DFT results

With r²SCAN+U, we obtain for CoO6PdTe (space group P-31c) a total magnetic moment per formula unit of 0.00 μB.
With DFT (r2SCAN), we obtain for B2CS (space group I-42d) a total magnetic moment per formula unit of 0.00 μB.
With DFT (r2SCAN), we obtain for F2H7Li3Sr3 (space group P4/mmm) a total magnetic moment per formula unit of 0.00 μB.
With DFT (r2SCAN), we obtain for PdSSr (space group Cmcm) a total magnetic moment per formula unit of 0.00 μB.
With DFT (r2SCAN), we obtain for Ta2Nb2Si2C3 (space group P63/mmc) a total magnetic moment per formula unit of 0.00 μB.
Calculations on Ag2GeS3 (space group P21/c) with r²SCAN+rVV10 yield a total magnetic moment per formula unit of 0.00 μB.
With DFT (r2SCAN), we obtain for BNiPt2 (space group Pnma) (remark: the magnetic order is undecided) a total magnetic moment per formula unit of 0.55 μB.
Calculations on Nd2S2Te (space group P-3m1) with DFT (PBE) (remark: other calculations of this phase find no net moment) yield a total magnetic moment per formula unit of 6.00 μB.
With DFT (r2SCAN), we obtain for IrLi2Si (space group F-43m) a total magnetic moment per formula unit of 0.00 μB.
With DFT (r2SCAN), we obtain for C4CaMn3 (space group P-43m) a total magnetic moment per formula unit of 7.00 μB.
Calculations on CoO6Pd2Zr (space group Imma) with r²SCAN+U yield a total magnetic moment per formula unit of 0.00 μB.
With r²SCAN+U, we obtain for GdNiO2 (space group C2/m) a total magnetic moment per formula unit of 0.00 μB.